Computed values

1. Sc5Mg2Pd2Au [P4/mbm]: r²SCAN dNN(Sc–Pd) 2.67 angstrom, dNN(Sc–Au) 2.89 angstrom, dNN(Mg–Pd) 3.09 angstrom